We ran r²SCAN on AgAu6Ge in P4/mmm and found that its single-crystal elastic constant C11 is 137 GPa, its single-crystal elastic constant C12 is 130 GPa, its single-crystal elastic constant C13 is 126 GPa, its single-crystal elastic constant C33 is 139 GPa, its single-crystal elastic constant C44 is 8.3 GPa and its single-crystal elastic constant C66 is 14.0 GPa. We ran r²SCAN on Co5Ni3 in Cmmm and found that its log-log slope of magnetic moment versus volume is 0.41 and its modulus of hydrostatic compression is 224 GPa. We ran r2SCAN+rVV10 with HSE06 band edges on a bismuth-on-actinium antisite defect (Bi_{Ac}) in AcBi3S6 in P2_1/m (at the defect's most favorable μ limit) (remark: further charges may be stable) and found that its formation energy E_f of the defect with charge 0 for a Fermi level at the top of the valence band is 0.14 eV. When PdTi2S4 in C2/m is calculated with r²SCAN, the ε_2 at 0.5 eV excluding the intraband (Drude) term is 36, the ε_2 at 0.75 eV excluding the intraband (Drude) term is 32, the ε_2 at 1 eV excluding the intraband (Drude) term is 28, the ε_2 at 1.25 eV excluding the intraband (Drude) term is 19, the ε_2 at 1.5 eV excluding the intraband (Drude) term is 14 and the ε_2 at 2 eV excluding the intraband (Drude) term is 13. When 3R-ZnIn2S4 (+0.5% (0001) biaxial strain) is calculated with rVV10 (remark: without LO-TO splitting), the highest Γ-point phonon frequency is 339 1/cm. When cubic TiW(100) [bcc (100)] on top of titanium disilicide (010) (Cmcm) is calculated with r2SCAN+rVV10, the work of separation per unit area is 4.14 J/m² and the shortest nearest-neighbor distance across the interface is 2.44 angstrom. When Ni2Ge3S3 in R-3 is calculated with r²SCAN, the net magnetization is 0.18 μB/atom. We ran r2SCAN with HSE06 band edges on an aluminum-site vacancy (V_{Al}) in titanite-type CaAlTaO5 (at the defect's most favorable μ limit) and found that its formation energy E_f of the defect with charge +3 for a Fermi level at the top of the valence band is 0.18 eV, its formation energy E_f of the defect with charge +2 for a Fermi level at the top of the valence band is 1.54 eV, its formation energy E_f of the defect with charge +1 for a Fermi level at the top of the valence band is 3.21 eV, its formation energy E_f of the defect with charge -2 for a Fermi level at the top of the valence band is 8.66 eV and its formation energy E_f of the defect with charge -3 for a Fermi level at the top of the valence band is 10.63 eV.